{"formula": "Nb2ZnEu3O9", "sg": "#164", "xc": "r2SCAN", "hole effective mass in the ab plane [m0]": 42}
{"formula": "C6H18F4O2P2Si", "sg": "#14", "xc": "r2SCAN+rVV10", "hole effective mass at 28° from the a* axis [m0]": 17, "effective mass of holes in the b direction [m0]": 30}
{"formula": "C14H12CoN4", "sg": "#15", "xc": "r2SCAN+rVV10", "hole band mass in a direction inclined at 3° to [100] [m0]": 0.87, "hole eff. mass (3° from ab-plane normal) [m0]": 6.3, "effective mass of holes in the b direction [m0]": 7.7}
{"formula": "NaCdInBr6", "sg": "P312", "xc": "r2SCAN+rVV10", "hole effective mass in the ab plane [m0]": 5.8, "hole effective mass along the c axis [m0]": 3.5}
{"formula": "Ca2SiSe4", "sg": "#11", "xc": "r2SCAN+rVV10", "effective mass of holes in the b direction [m0]": 0.30, "effective mass of holes at an angle of 5° to [101] [m0]": 1.4, "effective mass of holes at an angle of 15° to [10−1] [m0]": 1.9}
{"formula": "Hf2ON2", "sg": "#1", "xc": "r2SCAN", "effective mass of holes at an angle of 3° to [101] [m0]": 0.92, "effective mass of holes at an angle of 16° to [1−1−1] [m0]": 1.8, "hole mass 19° off the (010) normal [m0]": 7.5}
{"formula": "C12H17BrO2", "sg": "#2", "xc": "r2SCAN+rVV10", "hole effective mass at 32° from the a* axis [m0]": 28, "mh* (19° from b) [m0]": 30}
{"formula": "CuYBaTe3", "sg": "#63", "xc": "r2SCAN+rVV10", "hole effective mass along the a axis [m0]": 0.27, "hole effective mass along the c axis [m0]": 0.69, "effective mass of holes in the b direction [m0]": 0.84}
{"formula": "C20H12Cl2N2", "sg": "P-1", "xc": "r2SCAN+rVV10", "effective mass of holes at an angle of 20° to [1−1−1] [m0]": 2.1, "effective mass of holes at an angle of 28° to [111] [m0]": 2.4, "[11−1] hole mass [m0]": 9.1}
{"formula": "Fe2CeBr8", "sg": "#12", "xc": "r2SCAN+U+rVV10", "hole eff. mass (25° from c) [m0]": 10, "effective mass of holes in the b direction [m0]": 31, "[101] hole mass [m0]": 44}
{"formula": "RuSe3O9", "sg": "#9", "xc": "r2SCAN", "hole band mass in a direction inclined at 14° to [100] [m0]": 4.1, "effective mass of holes in the b direction [m0]": 4.3, "hole eff. mass (14° from ab-plane normal) [m0]": 5.3}
{"formula": "Al2Ga3P3S3", "sg": "#25", "xc": "r2SCAN", "hole effective mass along the a axis [m0]": 0.46, "hole effective mass along the c axis [m0]": 10, "effective mass of holes in the b direction [m0]": 28}
{"formula": "BaCaMn2O5", "sg": "P4/mmm", "xc": "r2SCAN+U", "hole effective mass in the ab plane [m0]": 5.1, "hole effective mass along the c axis [m0]": 1.9}
{"formula": "C3H6NNaO4", "sg": "P21/c", "xc": "r2SCAN+rVV10", "hole effective mass along the c axis [m0]": 2.5, "effective mass of holes in the b direction [m0]": 11}
{"formula": "TcVNaS3", "sg": "#2", "xc": "r2SCAN", "effective mass of holes at an angle of 10° to [10−1] [m0]": 1.4, "hole band mass in a direction inclined at 28° to [100] [m0]": 4.4, "hole mass 5° off the (010) normal [m0]": 11}
{"formula": "Bi2Ge2O7", "sg": "#12", "xc": "r2SCAN", "hole effective mass at 19° from the a* axis [m0]": 0.89, "effective mass of holes in the b direction [m0]": 1.1, "hole eff. mass (19° from c) [m0]": 5.3}
{"formula": "ScSr2O3Cl", "sg": "#129", "xc": "r2SCAN", "hole effective mass in the ab plane [m0]": 1.2}
{"formula": "Ga2InF9", "sg": "#150", "xc": "r2SCAN", "hole effective mass in the ab plane [m0]": 8.1, "hole effective mass along the c axis [m0]": 5.9}
{"formula": "C7H9CuMo3N5O10", "sg": "P21/m", "xc": "r2SCAN+rVV10", "effective mass of holes in the b direction [m0]": 2.0, "hole effective mass along the a axis [m0]": 21}
{"formula": "CsCd2MnBr8", "sg": "P-1", "xc": "r2SCAN+U+rVV10", "effective mass of holes at an angle of 6° to [11−1] [m0]": 1.1, "effective mass of holes at an angle of 15° to [1−11] [m0]": 4.2, "effective mass of holes at an angle of 25° to [1−1−1] [m0]": 34}
{"formula": "Mg3WO6", "sg": "R-3", "xc": "r2SCAN", "hole effective mass in the ab plane [m0]": 7.7, "hole effective mass along the c axis [m0]": 6.1}
{"formula": "C13H11CuNO4", "sg": "Cc", "xc": "r2SCAN+rVV10", "hole band mass in a direction inclined at 14° to [100] [m0]": 19}
{"formula": "TlCrTeO6", "sg": "P-31c", "xc": "r2SCAN", "hole effective mass in the ab plane [m0]": 5.0, "hole effective mass along the c axis [m0]": 19}
{"formula": "ScMnTlBr6", "sg": "#163", "xc": "r2SCAN+U+rVV10", "hole effective mass in the ab plane [m0]": 1.7, "hole effective mass along the c axis [m0]": 2.2}